Within DFT (LDA), monoclinic TiSi2O6 [C2] is found to have a conventional cell volume of 247.1 Å³ and a number of atoms in the cell of 18.

MoGe2 [Fddd] was studied in DFT-r2SCAN, where its conventional cell volume (Z = 8) equals 367.7 Å³.